## Ba$_2$Mg$_3$Sr$_2$ (R-3m, no. 166)
r2SCAN meta-GGA results
unscreened plasma energy of free electrons: 2.25 eV
least unscreened plasma energy over polarisations: 2.12 eV
lowest plasmon: 7.54 eV
plasmonic quality −ε1/ε2 at 633 nm: 0.45
sunlight absorbed by an opaque piece: 39 %
daylight through a 10 nm film: 46 %

## Ca2Ni3PtSn4 (P-4m2)
r2SCAN meta-GGA results
unscreened plasma energy of free electrons: 4.73 eV
least unscreened plasma energy over polarisations: 3.54 eV
lowest plasmon: 13.89 eV
plasmonic quality −ε1/ε2 at 633 nm: 0.64
sunlight absorbed by an opaque piece: 37 %
daylight through a 10 nm film: 40 %

## BaGa$_2$Pd$_3$ (P6/mmm, no. 191)
r2SCAN meta-GGA results
unscreened plasma energy of free electrons: 4.74 eV
least unscreened plasma energy over polarisations: 2.56 eV
lowest plasmon: 11.27 eV
plasmonic quality −ε1/ε2 at 633 nm: 0.62
sunlight absorbed by an opaque piece: 40 %

## GaInLa (P3m1, no. 156)
r2SCAN meta-GGA results
unscreened plasma energy of free electrons: 3.51 eV
least unscreened plasma energy over polarisations: 3.42 eV
lowest plasmon: 12.26 eV
sunlight absorbed by an opaque piece: 50 %
daylight through a 10 nm film: 27 %
width of hyperbolic range: 0.00 eV

## B$_4$NbZr (Immm, no. 71)
r2SCAN meta-GGA results
unscreened plasma energy of free electrons: 6.73 eV
least unscreened plasma energy over polarisations: 6.32 eV
lowest plasmon: 22.14 eV
plasmonic quality −ε1/ε2 at 633 nm: 0.39
sunlight absorbed by an opaque piece: 36 %
daylight through a 10 nm film: 32 %

## GaLa$_{12}$Si$_5$ (Immm, no. 71)
r2SCAN meta-GGA results
unscreened plasma energy of free electrons: 1.55 eV
least unscreened plasma energy over polarisations: 1.36 eV
lowest plasmon: 12.21 eV
plasmonic quality −ε1/ε2 at 633 nm: 0.13
sunlight absorbed by an opaque piece: 42 %
daylight through a 10 nm film: 23 %

## NO$_2$Y$_3$ (Pnma, no. 62)
r2SCAN meta-GGA results
unscreened plasma energy of free electrons: 5.86 eV
least unscreened plasma energy over polarisations: 5.48 eV
lowest plasmon: 3.06 eV
width of clear window above plasmon: 0.71 eV
plasmonic quality −ε1/ε2 at 633 nm: 6.1
sunlight absorbed by an opaque piece: 16 %

## Hf$_3$Pd$_4$ (R-3, no. 148)
r2SCAN meta-GGA results
unscreened plasma energy of free electrons: 2.95 eV
least unscreened plasma energy over polarisations: 2.62 eV
lowest plasmon: 11.57 eV
plasmonic quality −ε1/ε2 at 633 nm: 0.17
sunlight absorbed by an opaque piece: 45 %
daylight through a 10 nm film: 36 %

## AuCu$_9$Pd$_2$ (P4/mmm, no. 123)
r2SCAN meta-GGA results
unscreened plasma energy of free electrons: 6.68 eV
least unscreened plasma energy over polarisations: 6.58 eV
plasmonic quality −ε1/ε2 at 633 nm: 0.89
sunlight absorbed by an opaque piece: 28 %
daylight through a 10 nm film: 31 %
width of hyperbolic range: 0.00 eV

## La$_3$Pd$_{12}$Zr (P4/mmm, no. 123)
r2SCAN meta-GGA results
unscreened plasma energy of free electrons: 3.79 eV
lowest plasmon: 0.98 eV
width of clear window above plasmon: 0.00 eV
sunlight absorbed by an opaque piece: 51 %
daylight through a 10 nm film: 14 %
width of hyperbolic range: 0.00 eV

## Al$_2$Ba$_2$Zn$_3$ (C2/m, no. 12)
r2SCAN meta-GGA results
unscreened plasma energy of free electrons: 3.82 eV
least unscreened plasma energy over polarisations: 3.19 eV
lowest plasmon: 10.36 eV
plasmonic quality −ε1/ε2 at 633 nm: 0.31
sunlight absorbed by an opaque piece: 38 %
daylight through a 10 nm film: 26 %

## Cr$_3$NRu (Pm-3m, no. 221)
r2SCAN meta-GGA results
unscreened plasma energy of free electrons: 3.58 eV
lowest plasmon: 9.83 eV
plasmonic quality −ε1/ε2 at 633 nm: 0.25
sunlight absorbed by an opaque piece: 36 %
daylight through a 10 nm film: 18 %
mean interband ε2 from 800 to 2500 nm: 49